Calculated properties

According to r2SCAN with HSE06 band edges, an interstitial hydrogen atom in scheelite-type potassium periodate (reservoirs: phases into which the host would decompose) has a formation energy with Fermi level in mid gap of 0.65 eV. According to PET-OMat-S (machine-learned potential), AgBaPdSr [Amm2, No. 38] (-2% equibiaxial strain in (001)) has a volume of 31.4 Å³ per atom.